Computed values

- CuCdO2 (#140): r²SCAN maximum local magnetic moment 0.50 μB, Js 0.00 T, energy of the lowest non-ferromagnetic order relative to the ferromagnetic state -88.1 meV per magnetic atom
- Li3ZrP2 (#164): isotropic Eliashberg theory in PBEsol superconducting critical temperature Tc from the isotropic Eliashberg equations 1.1 K
- CaNiSi (#62), spin-unpolarized: r2SCAN+rVV10 theoretical Eg 0.00 eV
- ZrNCl (R-3m), sheet, 3 layers: PET-OMat-S+D3(BJ) (machine-learned potential) cleavage energy 0.29 J m⁻²